{"formula": "LaCoGa₃", "sg": "I4mm", "xc": "PBEsol+DMFT", "Sommerfeld coefficient γ [mJ/(mol K²)]": 13.485}